Simulation summary

r2SCAN+rVV10 run on Ag3CeCl8 (R-3m) finished: energy above the ground-state hull = 43 meV/atom, cohesive energy = 3.33 eV/atom, density of states at the Fermi energy = 0.61 per eV per atom, unrenormalised electronic heat capacity coefficient = 17.4 mJ/(mol K²), mass density = 4.10 g cm⁻³
r2SCAN, harmonic run on AlY6Si2 (Immm) finished: DFT (r2SCAN) vibrational entropy at T = 298 K = 309.6 J/(mol K), highest q = 0 phonon frequency from the analytic part of the r2SCAN dynamical matrix = 409 cm^-1, r2SCAN most negative phonon frequency (0 if no imaginary modes) = 0 cm^-1, frequency of the lowest-lying optic mode at the Brillouin-zone centre (r²SCAN, imaginary taken as negative) = 58 cm^-1, average phonon frequency (r2SCAN) = 163 cm^-1, r2SCAN ZPE = 30.3 meV/atom
r2SCAN, quasi-harmonic to first order, at constant pressure, with the electrons' part, if any run on zinc-blende BeTe finished: C_p(300 K) from r2SCAN = 42.0 J/(mol K)
r2SCAN, quasi-harmonic to first order, at constant pressure, with the electrons' part, if any run on Mo2Zr2C3 (C2/m) finished: C_p(300 K) from r2SCAN = 135.8 J/(mol K)
DFT-r2SCAN run on Y2Pt3InAl4 (P-4m2) finished: energy above the ground-state hull = 73 meV/atom, cohesive energy = 5.22 eV/atom, density of states at the Fermi energy = 0.51 per eV per atom, unrenormalised electronic heat capacity coefficient = 12.0 mJ/(mol K²), mass density = 8.57 g cm⁻³, DFT+SOC formation energy = -1.009 eV/atom
DFT-r2SCAN run on InZnAgY (F-43m) finished: energy above the ground-state hull = 61 meV/atom, cohesive energy = 3.10 eV/atom, density of states at the Fermi energy = 0.28 per eV per atom, unrenormalised electronic heat capacity coefficient = 2.60 mJ/(mol K²), mass density = 7.69 g cm⁻³
PBEsol+DMFT run on AlSnIr2Fe2Ti2 (P-4m2), [110] axis strained by -3%, remaining dimensions unchanged finished: Sommerfeld coefficient γ = 26.912 mJ/(mol K²)
r2SCAN+rVV10 run on ScBiS2 (P2/c) finished: energy above the ground-state hull = 41 meV/atom, cohesive energy = 4.67 eV/atom, density of states at the Fermi energy = 0.13 per eV per atom, unrenormalised electronic heat capacity coefficient = 1.20 mJ/(mol K²), mass density = 5.41 g cm⁻³, DFT+SOC formation energy = -1.420 eV/atom